Task: estimate the SCAN+rVV10 result for P2 Pt1 Rb2 (No. 63).
Answer: unit cell volume 562.5 Å³, number of atoms in the cell 20 and volume per atom 28.13 Å³

Q: What does GFN1-xTB (tight binding) give for Al1 B5 N6 (No. 155)?
A: The unit cell volume (hexagonal axes) is 368.8 Å³ and the number of formula units Z is 3.

Task: estimate the HSE06 result for Bi1 La1 O6 Ru1 (No. 149).
Answer: unit cell volume 130.8 Å³ and number of formula units Z 1

Q: What does GGA-PBE give for Cs3Sb2I9 (P-3m1)?
A: The unit cell volume (Z = 1) is 694.1 Å³.

Task: estimate the WC result for rutile TiO2 (No. 136).
Answer: unit cell volume (6 atoms) 62.07 Å³

Q: What does PET-OMat-S (machine-learned potential) give for K1 Rh1 Te2 (No. 166)?
A: The unit cell volume (hexagonal axes) is 345.9 Å³, the number of atoms in the cell is 12 and the volume per atom is 28.82 Å³.

Task: estimate the MACE-MPA-0+D3(BJ) (machine-learned potential) result for Au1 Cl1 I2 Li4 (No. 10).
Answer: unit cell volume (Z = 1) 172.2 Å³

Task: estimate the r²SCAN result for Fe1 Hg1 Pt2 (No. 123).
Answer: unit cell volume 63.77 Å³ and number of atoms in the cell 4

Task: estimate the r²SCAN result for K1 Nb3 O8 (No. 63).
Answer: unit cell volume (48 atoms) 726.2 Å³

Task: estimate the r²SCAN result for Ge1 Ti1 (No. 62).
Answer: unit cell volume (8 atoms) 127.7 Å³

Q: What does rev-vdW-DF2 give for S8 Ta1 W3 (No. 187)?
A: The unit cell volume (12 atoms) is 219.5 Å³.

Task: estimate the HSE06 result for Al1 La1 Zr2 (No. 63).
Answer: unit cell volume 426.3 Å³, number of atoms in the cell 16 and volume per atom 26.65 Å³

Q: What does r2SCAN+U give for Fe1 O6 Sr2 Ti1 (No. 123)?
A: The unit cell volume is 117.1 Å³ and the number of formula units Z is 1.

Task: estimate the HISS result for HfTiW2Si2 (Amm2).
Answer: unit cell volume (12 atoms) 186.3 Å³

Q: What does r²SCAN give for Ru1 Ta3 (No. 123)?
A: The unit cell volume (Z = 1) is 67.20 Å³ and the volume per atom is 16.80 Å³.

Q: What does BLYP give for B6 Cl1 K3 O10 (No. 160)?
A: The unit cell volume (hexagonal axes, 60 atoms) is 831.6 Å³.

Task: estimate the HSE06 result for C1 Ca1 O3 (No. 150).
Answer: unit cell volume 186.9 Å³ and number of formula units Z 3

Q: What does r2SCAN0 give for Cd1 Cs1 Te3 Tm1 (No. 63)?
A: The unit cell volume (24 atoms) is 899.8 Å³.

Q: What does GGA-PBEsol give for ordered Zr0.5Ti0.5N (No. 166)?
A: The unit cell volume (hexagonal axes) is 126.9 Å³ and the number of atoms in the cell is 12.

Task: estimate the r²SCAN result for Ir2 Rh1 V1 (No. 38).
Answer: unit cell volume (Z = 4) 218.4 Å³

Task: estimate the vdW-DF-cx result for CuAlNCl (R3m).
Answer: unit cell volume (hexagonal axes, 12 atoms) 187.6 Å³

Task: estimate the r²SCAN result for Ta8W (P-31m).
Answer: unit cell volume (Z = 1) 159.9 Å³ and volume per atom 17.77 Å³

Task: estimate the GGA-PBEsol result for Sc2InN (R-3m).
Answer: unit cell volume (hexagonal axes, 12 atoms) 200.8 Å³

Task: estimate the GGA-PBEsol result for Ag1 Mn3 Zn2 (No. 65).
Answer: unit cell volume 165.1 Å³ and number of formula units Z 2

Q: What does sX-LDA give for L12 Pt3Ti (No. 221)?
A: The unit cell volume (4 atoms) is 57.74 Å³ and the volume per atom is 14.44 Å³.

Q: What does r2SCAN+U give for Fe1 O6 Pd1 Ra2 (No. 12)?
A: The unit cell volume (20 atoms) is 305.0 Å³.

Task: estimate the HSE06 result for ordered Sn0.25Ge0.75S2 (No. 1).
Answer: unit cell volume (12 atoms) 320.9 Å³ and volume per atom 26.74 Å³

Q: What does r²SCAN give for Co7 Ge1 (No. 225)?
A: The unit cell volume (32 atoms) is 357.5 Å³ and the volume per atom is 11.17 Å³.

Q: What does MACE-MPA-0 (machine-learned potential) give for Al3 Eu2 Zn1 (No. 166)?
A: The unit cell volume (hexagonal axes, 18 atoms) is 390.4 Å³.

Task: estimate the HSE06+D3 result for double perovskite Ba2MgWO6 (Fm-3m).
Answer: unit cell volume 515.6 Å³, number of formula units Z 4 and volume per atom 12.89 Å³

Task: estimate the CHGNet 0.3.0 (machine-learned potential) result for ordered Sn0.75Si0.25O2 (No. 10).
Answer: unit cell volume 136.5 Å³ and number of atoms in the cell 12

Task: estimate the HSE06 result for As2 Ba1 Ni1 (No. 63).
Answer: unit cell volume (Z = 4) 342.2 Å³ and volume per atom 21.39 Å³